DFT results

| formula | space group | case | method | remark | result | experiment |
|---|---|---|---|---|---|---|
| LiMn2Te3 | R3m | - | DFT-r2SCAN | the magnetic order is undecided | magnetic moment per atom 0.67 μB/atom | - |
| YbMn2Ge2 | I4/mmm, No. 139 | biaxial ε_∥ = +1.6%, (001) plane | DFT-PBEsol | not the ground state; 4f levels left out | theoretical bandgap energy 0.00 eV | - |
| BaSbO3 | R-3, No. 148 | - | r²SCAN+rVV10 | - | magnetic moment per atom 0.00 μB/atom | - |
| LaNi3PtB | P6/mmm, No. 191 | - | DFT-r2SCAN | - | bare plasma frequency ω_pl 3.42 eV; r.m.s. Fermi speed 4.03 ×10⁵ m/s; ρλ 18.7 ×10⁻¹⁶ Ω m²; ħω_p,min 2.19 eV; ħω_p (max) 5.06 eV; resistivity–mean free path product along the best axis 9.34 ×10⁻¹⁶ Ω m² | - |
| BaAl2Si3O4N4 | Cmc21, No. 36 | - | DFT-r2SCAN | - | density 3.57 g/cm3 | - |
| ScTaAl4 | F-43m | Hf substituting for Sc, 1 in 4 | DFT-PBEsol | - | energy of substitution 0.12 eV | - |
| (110) La2PdGa surface | P4/mmm, No. 123 | 12.9 Å thick layer | DFT (LDA) | - | N(E) within ~0.2 eV of E_F 0.855 states/eV per atom | - |
| VW2Ru5B2 | P4/mbm, No. 127 | - | DFT-r2SCAN | - | size of the spin moment per vanadium atom with spin-orbit interaction included 0.64 μB | - |
| Zr2Si(101)/TbMg(100) stack | - | - | r²SCAN+rVV10 | - | separation work 2.48 J/m2; smallest cross-interface atomic separation 2.78 Å; contact potential difference Φ(film) − Φ(substrate) 0.484 eV | - |
| Ba4Ag6F19 | I23, No. 197 | - | DFT-HSE06 | - | theoretical bandgap energy 0.00 eV | - |
| HoHg(110)/GeS(001) stack | - | - | r²SCAN+rVV10 | this method failed a lab check: work of separation | separation work 1.72 J/m2 | - |
| KNa2AuO2 | Pnnm, No. 58 | - | DFT-r2SCAN | - | average K Bader charge 0.80 e; average Na Bader charge 0.85 e; average Au Bader charge 0.06 e; average O Bader charge -1.28 e | - |
| PdSe | R-3m, No. 166 | - | r²SCAN+rVV10 | - | unit cell dimension a 3.761 Å; unit-cell parameter c 18.93 Å; density 7.966 g/cm3; average nearest-neighbour interatomic distance 2.444 Å; minimum nearest-neighbour distance for Pd 2.444 Å | PdSe (P42/m): density 7.8 g/cm³ |
| Rh7Si | Fm-3m, No. 225 | - | DFT-r2SCAN | - | B_0 274 GPa | - |
| CaAlO(BO3) | Ccc2, No. 37 | fluorine substitutional on oxygen (FO), 8d site (0.03, 0.23, 0.02) | r²SCAN with HSE06 band edges | further charges may be stable | (−1/+1) CTL above the VBM 5.59 eV; (−1/+1) CTL below the CBM 1.00 eV | - |
| ScRhSi | Pnma, No. 62 | - | DFT-r2SCAN | - | principal EFG component V_zz at the Sc site -1.48 ×10²¹ V/m²; η_Q(Sc) 0.56; Sc NQCC (absolute value) 7.88 MHz; highest ν_NQR(Sc) 1.63 MHz; principal EFG component V_zz at the Rh site 4.62 ×10²¹ V/m²; η_Q(Rh) 0.87 | - |